Simulation summary

Formula & Symmetry & System & Functional & Remark & Highest phonon wavenumber at q = 0 (without LO–TO splitting) [cm-1] \\
\hline
tetragonal CoPd₅Si₃ & #119 & - & PET-OMat-S (machine-learned potential) & without LO-TO splitting & 361 \\
orthorhombic Pt₂CuZn & #47 & - & PET-OMAD-S (machine-learned potential) & without LO-TO splitting & 219 \\
rhombohedral SrZnO₂ & #166 & at 6 GPa & PBEsol & without LO-TO splitting & 799 \\
monoclinic KSbS₂ & #15 & -0.75% uniaxial strain along [010] & r²SCAN & without LO-TO splitting & 334 \\